First-principles data

cubic Bi1 Mo3 (space group Pm-3n, cubic) by GGA-PBEsol -> cell volume 136.0 Å³, number of formula units Z 2
Cr2Ni3Pt3 (space group Fmmm) by MACE-MPA-0 (machine-learned potential) -> cell volume 428.6 Å³, number of formula units Z 4
monoclinic ordered Y2Te0.5S0.5Se2 (space group Cm, monoclinic) by PET-MAD-S 1.6 (machine-learned potential) -> cell volume 584.4 Å³, number of atoms in the cell 20
CoTa2O6 (space group P42/mnm) by r2SCAN+U -> cell volume (18 atoms) 206.6 Å³
Zn5S2Se3 (space group I-4m2) by Stillinger-Weber (force field) -> cell volume 434.5 Å³, number of atoms in the cell 20
tetragonal LaOF by PBEsol+U -> cell volume 94.31 Å³, number of formula units Z 2
orthorhombic Cd4 Pb1 Se1 Te4 (space group Fmmm, orthorhombic) by r²SCAN -> cell volume (40 atoms) 1135 Å³
LuBS3 (space group C2/m) by r2SCAN+D3(BJ)-ATM+SOC -> cell volume 345.3 Å³, number of atoms in the cell 20